{"compound": "L12 Pd3Sn", "space_group": "Pm-3m", "method": "DFT-PBE", "volume of the unit cell [Å³]": 65.84, "number of atoms in the cell": 4, "volume per atom [Å³]": 16.46}